First-principles data

r2SCAN+U+rVV10 gives tetragonal TiRb<sub>3</sub>Cl<sub>4</sub>F<sub>2</sub> [I4/mmm] a Cl quadrupolar coupling magnitude of 9.36 MHz, a highest Cl NQR frequency of 4.70 MHz, a zz component of the F electric-field-gradient tensor in its principal axis system of 2.34 ×10²¹ V/m² and a η<sub>Q</sub>(F) of 0.00. r2SCAN meta-GGA gives rhombohedral V<sub>2</sub>Ta<sub>2</sub>PbO<sub>11</sub> [R-3m] a m<sub>e</sub>* of 1.40 m_e. r2SCAN meta-GGA predicts that Sr2Ag3AuSn4 [P-4m2] has a volumetric mass density of 7.65 g/cm^3. r2SCAN+rVV10 gives K6CrP4 [P63mc] a computed band gap of 0.59 eV. r2SCAN meta-GGA gives tetragonal Rh<sub>2</sub>NpGe<sub>2</sub> [I4/mmm] a magnetization M of 0.88 μB/atom. PET-MAD-S 1.6 (machine-learned potential) predicts that orthorhombic Cu<sub>2</sub>Ir<sub>2</sub>RuAgNb<sub>2</sub> [Pmmm] (1 + 1 superlattice) has a G<sub>Hill</sub> of 65.85 GPa, a Hill Young's modulus E<sub>H</sub> of 178.6 GPa, a Hill-averaged Poisson ratio of 0.356, a longitudinal wave velocity of the polycrystalline aggregate of 4.799 km/s, a S-wave velocity of the polycrystalline material of 2.269 km/s and a θ<sub>D</sub>^el of 310.3 K. r2SCAN+rVV10 gives Ba4SI3 [P2/c] a volume of 39.2 Å³/atom. r2SCAN meta-GGA gives trigonal TaTiLaO<sub>6</sub> [P-31c] (+0.5% biaxial strain in the (0001) plane) a volume of 13.6 Å³/atom. r2SCAN meta-GGA gives rhombohedral Zn<sub>3</sub>Rh<sub>4</sub>Sc [R-3m] a zz component of the Sc electric-field-gradient tensor in its principal axis system of -0.09 ×10²¹ V/m², a η<sub>Q</sub>(Sc) of 0.00, a Sc quadrupolar coupling magnitude of 0.473 MHz and a highest Sc NQR frequency of 0.101 MHz. r2SCAN+rVV10 predicts that orthorhombic SmRb<sub>5</sub>O<sub>4</sub> [Pmmn] has a ⟨V<sub>Bader</sub>⟩(Rb) of 27.6 Å3, a ⟨V<sub>Bader</sub>⟩(Sm) of 20.6 Å3 and a ⟨V<sub>Bader</sub>⟩(O) of 21.5 Å3. r2SCAN meta-GGA gives orthorhombic Al<sub>3</sub>Au<sub>5</sub>Y<sub>2</sub> [Cmc2<sub>1</sub>] a ⟨V<sub>Bader</sub>⟩(Y) of 15.1 Å3, a ⟨V<sub>Bader</sub>⟩(Au) of 27.2 Å3 and a ⟨V<sub>Bader</sub>⟩(Al) of 8.6 Å3. r2SCAN+rVV10 gives Cs2ZnP2Se6 [P-1] a d<sub>NN</sub>(P–Se) of 2.14 Å, a d<sub>NN</sub>(Zn–Se) of 2.46 Å and a d<sub>NN</sub>(Cs–Se) of 3.59 Å.